r²SCAN+U run on BaTi6O12 (C2/m) (remark: has imaginary modes) finished: most imaginary phonon frequency = -391 cm⁻¹
DFT (r2SCAN) run on rhombohedral TlSn2(PO4)3 (R-3c, No. 167) (remark: has imaginary modes) finished: most imaginary phonon frequency = -74 cm⁻¹, highest phonon frequency ω_max = 1218 cm⁻¹, highest zone-center longitudinal optical phonon frequency = 1218 cm⁻¹
r²SCAN+rVV10 run on monoclinic AgCrO3F (C2/m, No. 12) (remark: has imaginary modes) finished: most imaginary phonon frequency = -48 cm⁻¹, highest phonon frequency ω_max = 1016 cm⁻¹, highest zone-center longitudinal optical phonon frequency = 1013 cm⁻¹
r²SCAN+rVV10 run on Ag2AlSbTe4 (I-4) (remark: has imaginary modes) finished: most imaginary phonon frequency = -24 cm⁻¹, highest phonon frequency ω_max = 310 cm⁻¹, highest zone-center longitudinal optical phonon frequency = 300 cm⁻¹
r²SCAN+rVV10 run on caesium bismuth bromide perovskite (remark: has imaginary modes) finished: most imaginary phonon frequency = -11 cm⁻¹, highest phonon frequency ω_max = 195 cm⁻¹
DFT (r2SCAN) run on monoclinic barium molybdate(VI) (P21/m, No. 11) (remark: has imaginary modes) finished: most imaginary phonon frequency = -14 cm⁻¹, highest phonon frequency ω_max = 967 cm⁻¹, highest zone-center longitudinal optical phonon frequency = 967 cm⁻¹
r²SCAN+rVV10 run on monoclinic potassium germanium tribromide (P21/m, No. 11) (remark: has imaginary modes) finished: most imaginary phonon frequency = -27 cm⁻¹, highest phonon frequency ω_max = 243 cm⁻¹, highest zone-center longitudinal optical phonon frequency = 243 cm⁻¹
r²SCAN+U run on cubic chromium tantalum fluoride CrTaF6 (Fm-3m, No. 225) (remark: has imaginary modes) finished: most imaginary phonon frequency = -98 cm⁻¹
DFT (r2SCAN) run on Y3TaO7 (Cmcm) (remark: has imaginary modes) finished: most imaginary phonon frequency = -69 cm⁻¹, highest phonon frequency ω_max = 886 cm⁻¹
DFT (r2SCAN) run on rhombohedral HfGe(BO3)2 (R-3, No. 148) (remark: has imaginary modes) finished: most imaginary phonon frequency = -128 cm⁻¹, highest phonon frequency ω_max = 1364 cm⁻¹, highest zone-center longitudinal optical phonon frequency = 1364 cm⁻¹
DFT (r2SCAN) run on CaTeF6 (Fm-3m) (remark: has imaginary modes) finished: most imaginary phonon frequency = -102 cm⁻¹, highest phonon frequency ω_max = 579 cm⁻¹